Ti<sub>5</sub>Cr in P-62m | DFT (LDA) | magnetic moment per atom 0.3 Bohr magnetons per atom
ZnIn<sub>2</sub>Cl<sub>8</sub> in C2/m | r²SCAN+rVV10 | CBM effective mass 0.48 m_0
zincblende boron monoarsenide, Na hopping between interstitial positions, charge state +1 | DFT (r2SCAN) (remark: this method missed its lab check) | E<sub>mig</sub> for diffusion in three dimensions 1.98 eV
LiCrGeS<sub>3</sub> in P2<sub>1</sub>/m | r²SCAN+rVV10 | Neel temperature 61 K | T<sub>ord</sub> (mean field) 143 K | Curie–Weiss temperature -29 K | energy width of the spin-wave spectrum 33 meV | maximum magnon velocity 8.8 km s⁻¹ | lowest magnon velocity 1.2 km s⁻¹
TlInS<sub>2</sub> (thallium indium sulfide) in R-3m | DFT (r2SCAN) | C<sub>11</sub> 91.9 GPa | C<sub>12</sub> 38.8 GPa | C<sub>13</sub> 34.8 GPa | C<sub>33</sub> 87.1 GPa | C<sub>44</sub> 25.4 GPa | C<sub>14</sub> 6.3 GPa
ordered In<sub>0.25</sub>Ga<sub>0.25</sub>Al<sub>0.5</sub>P in Amm2 | DFT (PBEsol) | lowest Γ-point phonon frequency excluding acoustic modes (imaginary reported as negative) 59.50 cm^-1 | average lattice thermal conductivity at 300 K 29.26 W m-1 K-1 | mean κ<sub>lat</sub> of the monoisotopic crystal at T = 300 K 29.55 W m-1 K-1
K<sub>2</sub>EuIO<sub>6</sub> in Fm-3m | DFT (r2SCAN) | number of electrons in occupied 5p states per I atom 1.4 | VBM-referenced center of mass of the occupied I 5p partial DOS -6.06 eV | number of electrons in occupied 2p states per O atom 5.0 | VBM-referenced center of mass of the occupied O 2p partial DOS -2.16 eV
film of Co<sub>2</sub>MnSi(111) [Fm-3m] on Al<sub>2</sub>O<sub>3</sub>(0001) [R-3c] | r²SCAN+rVV10 | minimum atom–atom distance between film and substrate 2.17 Å | interface dipole potential 1.52 eV
Co(0001) on La2SiO5(100) (X1 oxyorthosilicate structure) | r²SCAN+rVV10 (remark: this method failed a lab check: a work of adhesion's change between two substrates) | W<sub>sep</sub> 1.13 J/m² | work of adhesion (limited to the metal's work of cohesion) 1.13 J/m² | Young contact angle θ<sub>Y</sub> 124 deg
Zr3TaRu4 in Pmmm | DFT (r2SCAN) | mean Bader basin volume V<sub>Bader</sub> of Zr 12.8 Å^3 | mean Bader basin volume V<sub>Bader</sub> of Ta 14.3 Å^3 | mean Bader basin volume V<sub>Bader</sub> of Ru 20.5 Å^3
ordered BaSe<sub>1.5</sub>S<sub>0.5</sub> in P1, neutral missing Se atom (site 3 of 3), 36-atom cell | PBE0 | calculated widest gap in the density of states around E<sub>F</sub> 2.653 eV | calculated gap between the highest occupied and lowest unoccupied levels 2.653 eV
Sc<sub>2</sub>Ge<sub>2</sub>Te<sub>5</sub> in P-3m1 | r²SCAN+rVV10 | magnetic moment per atom 0.0 Bohr magnetons per atom
ZnInNO in Pmc2<sub>1</sub> | DFT (PBEsol) (remark: without LO-TO splitting) | highest optical phonon frequency at Γ 563 cm^-1
Mg<sub>2</sub>ZnP<sub>2</sub> (0001) in P3m1 | r²SCAN+rVV10 | surface formation energy 0.8 J/m²
LiRhPdZn in F-43m | WC | lowest Γ-point phonon frequency excluding acoustic modes (imaginary reported as negative) 162.4 cm^-1
KCl<sub>4</sub>F<sub>5</sub> in I4/m | DFT (r2SCAN) | D<sub>calc</sub> 2.17 g/cm3 | E<sub>coh</sub> 2.00 eV atom⁻¹
MgSiP<sub>2</sub> (magnesium silicon diphosphide) in Pna2<sub>1</sub>, antisite Mg on the Si sublattice | r²SCAN with HSE06 band edges (remark: further charges may be stable) | number of unpaired electrons per defect of charge -1 1 | number of unpaired electrons per defect of charge -2 0.00
Zr<sub>3</sub>Pd<sub>4</sub>P<sub>3</sub> in Pnma | DFT (r2SCAN) | NN Pd–P separation 2.43 Å | NN Zr–P separation 2.69 Å
UPtGe in Pnma | DFT (r2SCAN) | mean Bader basin volume V<sub>Bader</sub> of U 20.3 Å^3 | mean Bader basin volume V<sub>Bader</sub> of Pt 22.7 Å^3 | mean Bader basin volume V<sub>Bader</sub> of Ge 17.3 Å^3
MgLaPt2P2 in P-3m1, on the lattice of MgLaNi2P2 | hybrid DFT (HSE06) | lowest Γ-point phonon frequency excluding acoustic modes (imaginary reported as negative) 84.00 cm^-1
In<sub>3</sub>AsS<sub>3</sub> in Cm | r²SCAN+rVV10 shifted to the HSE06 gap | calculated absorption threshold measured from the band-gap energy 0.22 eV | direct absorption onset at α = 10 μm⁻¹ 2.98 eV | α<sub>dir</sub>(589 nm) 2.8 per μm | ideal PCE at 0.5 μm absorber thickness (direct transitions only) 25.0 %
CsCuMnBr<sub>6</sub> in P1 | r²SCAN+U+rVV10 shifted to the HSE06 gap | refractive index n (λ → ∞) 2.33 | high-frequency dielectric constant ε<sub>∞</sub> 5.43 | refractive index n (λ = 589 nm) 2.48 | optical birefringence (λ → ∞) 0.179 | birefringence at a wavelength of 589 nm 0.689 | direct absorption onset at α = 1 μm⁻¹ 1.36 eV
C<sub>14</sub>H<sub>10</sub>N<sub>2</sub>O<sub>4</sub>PtS<sub>4</sub> in P-1 | r²SCAN+rVV10 | number of electrons in occupied 2p states per C atom 2.4 | VBM-referenced center of mass of the occupied C 2p partial DOS -6.09 eV | number of electrons in occupied 2p states per O atom 4.6 | VBM-referenced center of mass of the occupied O 2p partial DOS -4.30 eV | number of electrons in occupied 3p states per S atom 4.2 | VBM-referenced center of mass of the occupied S 3p partial DOS -2.93 eV
Zr<sub>4</sub>TiC<sub>4</sub> in I4/m | AM05 (remark: doubtful: it includes the strain energy of another functional's geometry) | E<sub>form</sub> -0.8 eV atom⁻¹